Simulation summary

Zn3Be2S2Te3 (R3m, #160) by PET-OMat-S (machine-learned potential) -> unit-cell volume (hexagonal axes, 30 atoms) 695.6 Å³
CoZn3 (I4/mmm) by optB86b-vdW -> unit-cell volume (Z = 2) 101.4 Å³
Pb2Sn2CaS5 (Imm2, #44) by PBEsol -> unit-cell volume (Z = 2) 488.4 Å³
InFe7N2 (P4/mmm, #123) by MACE-MPA-0 (machine-learned potential) -> unit-cell volume 111.7 Å³, number of formula units Z 1, volume per atom 11.17 Å³
UNaK2I6 (Fm-3m, #225) by PBEsol -> unit-cell volume 1811 Å³, number of atoms in the cell 40
AuCu8 (I4/mmm, #139) by r²SCAN -> unit-cell volume (18 atoms) 218.9 Å³
AgPtLa2Mg4 (Amm2, #38) by PET-OMAD-S (machine-learned potential) -> unit-cell volume 379.4 Å³, number of atoms in the cell 16, volume per atom 23.71 Å³
Ta3NbGa2C2 (P3m1) by r²SCAN -> unit-cell volume 113.9 Å³, number of formula units Z 1
NiPtCu2 (R3m, #160) by MACE-MPA-0 (machine-learned potential) -> unit-cell volume (hexagonal axes, Z = 3) 155.1 Å³, volume per atom 12.93 Å³
LiNaClBr (R3m, #160) by optB88-vdW -> unit-cell volume (hexagonal axes) 258.2 Å³, number of atoms in the cell 12
AlAg3 (Pmm2, #25) by PBEsol -> unit-cell volume 65.06 Å³, number of atoms in the cell 4
ScLaC (Pmmn, #59) by PET-OMat-S (machine-learned potential) -> unit-cell volume 138.4 Å³, number of formula units Z 2
VLa2O5 (P-1, #2) by r²SCAN+U -> unit-cell volume 492.5 Å³, number of atoms in the cell 32
Na2CsP (Fm-3m, #225) by PBEsol -> unit-cell volume 424.7 Å³, number of formula units Z 4
PtNiCuAl3 (P4mm) by MACE-MPA-0 (machine-learned potential) -> unit-cell volume 78.99 Å³, number of formula units Z 1
MnCuBaTe3 (Cmcm, #63) by r²SCAN+rVV10 -> unit-cell volume (24 atoms) 666.2 Å³